DFT results

At the r2SCAN level, Y3Pt2Sn3 (P-62m) shows a states at the Fermi level of 0.41 per eV per atom.
According to r2SCAN, monoclinic MgRuGa2 (P21/c) has a states at the Fermi level of 0.27 per eV per atom.
At the r2SCAN level, BaMg5Cu2 (Immm) shows a states at the Fermi level of 0.68 per eV per atom.
According to r²SCAN+U, triclinic Bi2CuIrO6 (P-1) has a states at the Fermi level of 0.15 per eV per atom.